{"formula": "AgCuAl2", "sg": "R3m, #160", "xc": "EAM (force field)", "remark": "doubtful: it relaxed to a cell whose proportions differ from the given one's by over 8%", "second-order elastic constant C44 [GPa]": 26.72, "VRH Poisson's ratio": 0.360, "longitudinal wave speed c_L in a polycrystal [km/s]": 5.136, "S-wave velocity of the polycrystalline material [km/s]": 2.405, "θ_D^el [K]": 322.0}
{"formula": "Na2AgAuS2", "sg": "P-6m2, #187", "xc": "MACE-MPA-0 (machine-learned potential)", "remark": "doubtful: the cell is unstable against strain in DFT", "second-order elastic constant C44 [GPa]": 8.60, "VRH Poisson's ratio": 0.433}
{"formula": "FeIr4Ni4", "sg": "I4/mmm", "xc": "PET-OMat-S (machine-learned potential)", "second-order elastic constant C44 [GPa]": 145.3, "VRH Poisson's ratio": 0.286, "longitudinal wave speed c_L in a polycrystal [km/s]": 4.981, "S-wave velocity of the polycrystalline material [km/s]": 2.728, "θ_D^el [K]": 388.4}
{"formula": "Zn7InN2", "sg": "P4/mmm, #123", "xc": "MACE-MPA-0 (machine-learned potential)", "second-order elastic constant C44 [GPa]": 1.84, "VRH Poisson's ratio": 0.445}
{"formula": "Mn2Co2Pd2GaAl", "sg": "P-4m2, #115", "xc": "PET-OMat-S (machine-learned potential)", "second-order elastic constant C44 [GPa]": 101.1, "VRH Poisson's ratio": 0.324, "longitudinal wave speed c_L in a polycrystal [km/s]": 5.257, "S-wave velocity of the polycrystalline material [km/s]": 2.681, "θ_D^el [K]": 377.4}
{"formula": "Sn3Si4C3", "sg": "R3m", "xc": "PET-OMat-S (machine-learned potential)", "second-order elastic constant C44 [GPa]": 39.96, "VRH Poisson's ratio": 0.281}
{"formula": "Cd6ZnTe7", "sg": "R3m, #160", "xc": "Stillinger-Weber (force field)", "second-order elastic constant C44 [GPa]": 17.43, "VRH Poisson's ratio": 0.305, "longitudinal wave speed c_L in a polycrystal [km/s]": 3.482, "S-wave velocity of the polycrystalline material [km/s]": 1.844, "θ_D^el [K]": 191.2}
{"formula": "Pb5MgSeTe5", "sg": "P3m1", "xc": "GFN1-xTB (tight binding)", "second-order elastic constant C44 [GPa]": 46.83, "VRH Poisson's ratio": 0.346, "longitudinal wave speed c_L in a polycrystal [km/s]": 3.564, "S-wave velocity of the polycrystalline material [km/s]": 1.727, "θ_D^el [K]": 189.6}